First-principles data

Calculations on Mg2ZnSb2 (P3m1) with r²SCAN yield a square root of the c-axis mean-square displacement (MSD) of Mg at 298 K of 0.137 Å, an rms thermal displacement of Mg atoms normal to the c axis at 298 K of 0.155 Å, a square root of the c-axis mean-square displacement (MSD) of Zn at 298 K of 0.157 Å, an rms thermal displacement of Zn atoms normal to the c axis at 298 K of 0.139 Å, a square root of the c-axis mean-square displacement (MSD) of Sb at 298 K of 0.117 Å and an rms thermal displacement of Sb atoms normal to the c axis at 298 K of 0.138 Å. Calculations on Y6PtTe5 (C2/m) with r2SCAN+rVV10 yield a density of states at the Fermi level of 0.23 per eV per atom. Calculations on Li4IrAgSn2 (P-4m2) with r²SCAN yield a computed VBM–CBM gap of 0.00 eV. With r²SCAN, we obtain for Fe2TaGa (Fm-3m) a slope of ln(magnetic moment) vs. ln(volume) of 2.36 and a B of 160 GPa. With r2SCAN+rVV10 with HSE06 band edges, we obtain for the NaI (110) [Fm-3m]/HfGeTe4 (010) [Cmc21] heterojunction a valence-band offset (film minus the substrate) of -1.58 eV and a conduction-band offset (film minus the substrate) of 2.23 eV. Calculations on BaTiTeO6 (P-31c) with HSE yield a computed VBM–CBM gap of 4.27 eV. Calculations on In (101) [I4/mmm] on top of Bi2Te2S (0001) [R-3m] with r2SCAN+rVV10 (remark: this method failed a lab check: work of separation) yield a work of separation per unit area of 0.414 J/m². Calculations on electrons in YPd2Bi (Fm-3m) with HSE06+SOC yield a Seebeck coefficient α for a doping density of 1e+18/cm³ at 300 K of 6 μV K⁻¹, a Seebeck coefficient α for a doping density of 1e+19/cm³ at 300 K of 5 μV K⁻¹, a Seebeck coefficient α for a doping density of 1e+20/cm³ at 300 K of 2 μV K⁻¹ and a Seebeck coefficient α for a doping density of 1e+21/cm³ at 300 K of -21 μV K⁻¹. With r²SCAN, we obtain for BaNiO3 (P63mc) (+3% uniaxial strain along [11-20], other dimensions held) (remark: doubtful) a computed minimum direct band gap of 1.740 eV. With r2SCAN+rVV10, we obtain for NaCl (100) [Fm-3m] on top of KMgH3 (110) [Pm-3m], fit 2 a work of separation per unit area of 0.348 J/m², a minimum distance across the interface d_min of 2.25 Å and an interface dipole (ID) of -0.336 eV. Calculations on Cu3MnGa2Se6(010) (Fdd2) with r²SCAN yield a surface energy per unit area of 0.45 J/m². Calculations on Fe4BiSb12 (Im-3) with r²SCAN yield a frequency of the uppermost Sb NQR line of 73.0 MHz. Calculations on Mo2Ga2C (P63/mmc) with r²SCAN yield a mean ε2 over 800–2500 nm (interband only, no Drude term) of 18. With HSE, we obtain for oxygen on the arsenic site paired with nitrogen on the arsenic site in zinc-blende gallium monoarsenide (remark: shallow levels aren't counted) a highest thermodynamically stable charge state of 1 e. Calculations on CaMnFeC2 (I-4m2) with r2SCAN+SOC yield an orbital magnetic moment of iron with spins along the a axis of 0.036 μB. With r2SCAN+U, we obtain for nickel(II) metavanadate (NiV2O6) (C2/c) (T/K = 600) a cubic force at classical thermal amplitudes (% of harmonic) of 22, a percent 4-phonon contribution to τ⁻¹ of heat-carrying phonons of 38 and a 100 × κC/(κP + κC) of 37. With r²SCAN, we obtain for Ba2Pd6BSb (R-3m) a Ba 5d partial density of states at the Fermi level per eV per Ba atom of 0.37, a Pd 4d partial density of states at the Fermi level per eV per Pd atom of 0.28, a B 2p partial density of states at the Fermi level per eV per B atom of 0.49, a Sb 5s partial density of states at the Fermi level per eV per Sb atom of 0.042 and a Sb 5p partial density of states at the Fermi level per eV per Sb atom of 0.62. Calculations on BiSn4TeSe2 (P2/m) with r2SCAN+rVV10 yield a plasma frequency ωp of 4.15 eV, an rms Fermi velocity ⟨v_F²⟩^(1/2) of 6.61 ×10⁵ m/s, a λ × ρ0 of 20.5 ×10⁻¹⁶ Ω m², a min. plasma freq. of 3.97 eV, a maximum plasma frequency of 4.44 eV and a ρλ along the most favorable axis of 18.2 ×10⁻¹⁶ Ω m². With DD-RSH-CAM, we obtain for Pb2CdO2ICl (Cm) a computed VBM–CBM gap of 3.49 eV. With r2SCAN+rVV10 with HSE06 band edges, we obtain for I4/mmm Sr2ZnN2(001) on Ibam Na3AgO2(001) a valence-band offset (film minus the substrate) of 1.98 eV and a conduction-band offset (film minus the substrate) of 1.30 eV. With r2SCAN+rVV10, we obtain for KInThBr6 (P-31c) a potassium 3p occupation number per atom of 6.0, a normalized first moment of the occupied K 3p projected density of states about the VBM of -12.79 eV, an indium 5s occupation number per atom of 2.0, a normalized first moment of the occupied In 5s projected density of states about the VBM of -1.83 eV, an indium 5p occupation number per atom of 0.8 and a thorium 6d occupation number per atom of 2.1. With HSE12s, we obtain for Ba3Bi2 (P-3m1) a lowest optical-branch frequency at the BZ center (negative for an imaginary mode) of 49.58 1/cm. With r²SCAN, we obtain for Y3Co4Ni2 (P-6m2) a density of states at the Fermi level of 0.67 per eV per atom. Calculations on Zr3Rh5 (Cmcm) with r²SCAN yield a R(450 nm) of 54 %, a R(550 nm) of 52 %, a R(633 nm) of 55 % and a R(650 nm) of 55 %.